First-principles data

Task: estimate the r2SCAN+rVV10 shifted to the HSE06 gap result for ordered Cs₀.₅Rb₀.₅CaP in P4mm.
Answer: refractive index in the long-wavelength limit 2.31, high-frequency dielectric constant 5.35, index of refraction at 589 nm 2.56, birefringence in the long-wavelength limit 0.006, Δn at 589 nm 0.020 and direct absorption onset at α = 1 μm⁻¹ 2.81 eV

Task: estimate the LDA result for AlIr₂V in Fm-3m.
Answer: E_f -0.55 eV atom⁻¹

Q: What does r2SCAN with HSE06 band edges give for a magnesium interstitial (Mgᵢ) in Mg₄N₄Ti in P-1 (remark: further charges may be stable)?
A: The zero-phonon line for hole capture in charge state +1 is 1.92 eV, the relaxation energy for hole capture in charge state +1 is 0.60 eV, the average phonon energy for hole capture in charge state +1 is 62 meV, the lower bound on the Huang–Rhys factor S for hole capture in charge state +1 is 9.8, the classical barrier height Eb for nonradiative h⁺ capture at q = +1 is 0.71 eV and the peak photon energy emitted if hole capture by the +1 charge state is radiative is 1.31 eV.

Task: estimate the r2SCAN+rVV10 result for Cl₈OTa₂ in C2/m.
Answer: energy above the hull (EAH) 75 meV atom⁻¹, energy of cohesion 4.50 eV atom⁻¹, ρ_calc 3.34 g/cc and spin-orbit-corrected formation energy per atom -1.772 eV atom⁻¹

Task: estimate the r2SCAN result for rubidium ditungstate (Rb₂W₂O₇) in Pbam.
Answer: E_f -2.38 eV atom⁻¹

Task: estimate the r2SCAN result for CaCu(AsO4)(OH) in P212121.
Answer: m*_DOS (electrons) 4.3 m_e, 300 K effective density of conduction-band states NC 2.3e+20 cm⁻³, energy separation to the next conduction band of the same spin 0.02 eV, effective mass of holes 5.1 m_e, valence-band density-of-states effective mass 5.0 m_e and hole effective density of states (Nv) at 300 K 2.8e+20 cm⁻³

Q: What does HSE06, with a whole hole give for FLi₂N₂Ta in Pmmn (element: N, hole: whole)?
A: The first inflection point of the N K-edge (HSE06) is 396.9 eV, the N K-edge first-peak energy (HSE06) is 397.65 eV, the HSE06 absorption cross section at the first N K-edge peak is 1.143 Mb and the energy of the strongest N K-edge peak (HSE06) is 403.0 eV.

Task: estimate the r2SCAN+rVV10, harmonic result for yttrium monochloride (YCl) in R-3m.
Answer: min. optical phonon freq. at Γ (DFT-r2SCAN, neg. if imag.) 69 cm-1, maximum Γ-point phonon frequency ω_max (r²SCAN, no non-analytic term correction) 275 cm-1, lowest phonon frequency at cell-doubling wave vectors from r2SCAN (negative values denote imaginary modes) 19 cm-1, frequency of the most unstable phonon mode from r2SCAN (negative, or 0 if all modes are stable) 0 cm-1, highest phonon frequency calculated with r2SCAN 275 cm-1 and phonon DOS centroid (r2SCAN) 152 cm-1

Task: estimate the HSE06 result for Cl₄MnRbTl in P2₁/m.
Answer: max abs(m) in Mn atomic spheres 4.29 μ_B

Task: estimate the r2SCAN result for C₂O₆PuRb in C2/c.
Answer: total magnetic moment per atom 0.00 Bohr magnetons per atom

Q: What does PBEsol give for BeSeZr in P-3m1?
A: The total magnetic moment per atom is 0.00 Bohr magnetons per atom.

Task: estimate the r2SCAN result for Ag₂CuF₄ in Cmmm.
Answer: NN Cu–F separation 1.94 angstrom and NN Ag–F separation 2.37 angstrom

Task: estimate the PET-OMAD-S (machine-learned potential) result for ordered TiTa₀.₅Nb₁.₅ in Cmmm.
Answer: lowest q = 0 optical phonon frequency ν_opt (minus sign if imaginary) 61.96 cm-1

Task: estimate the r2SCAN result for Hf₂In₅Ni₂Zr₂ in P2/m.
Answer: principal component of the electric field gradient at the hafnium site -10.9 ×10²¹ V/m², ηQ(Hf) 0.77, magnitude of e²qQ/h at the Hf site 889 MHz, max. NQR freq. (Hf) 178 MHz, principal component of the electric field gradient at the zirconium site 5.74 ×10²¹ V/m² and ηQ(Zr) 0.89

Q: What does r2SCAN give for Au₅GeMg in P4/mmm?
A: The ρλ along the worst axis is 10.8 ×10⁻¹⁶ Ω m².

Task: estimate the r2SCAN result for CaRh3B2 in P6/mmm.
Answer: n(Rh 4d) per atom summed over filled states 8.3, occupied Rh 4d band center relative to the Fermi level -3.31 eV, n(B 2p) per atom summed over filled states 2.4 and occupied B 2p band center relative to the Fermi level -4.52 eV

Q: What does r2SCAN+U give for Cu₂NiO₄ in C2/c (at a temperature of 600 K)?
A: The median phonon MFP for thermal transport is 18 nm, the median vg (heat carriers) is 3.6 km s⁻¹ and the τ_median of heat-conducting phonons is 4.1 ps.

Q: What does HSE06+D3 give for orthorhombic silicon phosphide?
A: The E_f is -0.17 eV atom⁻¹.
When SiP (Cmc21) is measured, the formation enthalpy is -61.9 kJ/mol (298 K).

Q: What does r2SCAN with HSE06 band edges give for Co3Hf on amorphous HfSiO4 (remark: a learned potential made the glass; doubtful)?
A: The ΦBp is 4.616 eV.

Task: estimate the r2SCAN+rVV10 result for C20H14I2N4O2 in P-1.
Answer: magnitude of e²qQ/h at the I site 2249 MHz and max. NQR freq. (I) 675 MHz

Task: estimate the r2SCAN result for Ga₂TeY₄ in I-42d.
Answer: real part of the dielectric function at 633 nm 0.86 and ε″(633 nm) 12

Q: What does r2SCAN give for P₂PtSr in Cmcm?
A: The nearest-neighbour P–P distance is 2.21 angstrom, the NN Pt–P separation is 2.40 angstrom and the NN Sr–P separation is 3.08 angstrom.

Q: What does r2SCAN give for chalcopyrite CuInS2 in I-42d?
A: The m*_DOS (electrons) is 0.087 m_e, the 300 K effective density of conduction-band states NC is 6.5e+17 cm⁻³, the CB1–CB2 separation is 1.81 eV, the effective mass of holes is 0.98 m_e, the valence-band density-of-states effective mass is 2.0 m_e and the hole effective density of states (Nv) at 300 K is 7e+19 cm⁻³.
Experimentally, it has a hole mass of 1.3 m_e (roquesite, Hall effect).

Task: estimate the r2SCAN result for Fr2KCrH6 in Fm-3m.
Answer: electron effective mass m* 2.00 m_e